First-principles data

[at 0 K, r2SCAN] Ag2SiTe4Zn (I-4): maximum r_ij^S = 6.87 pm/V, maximum clamped n³r/ε (ε along the applied field) = 17.02 pm/V, maximum clamped electro-optic figure of merit n³r = 192.2 pm/V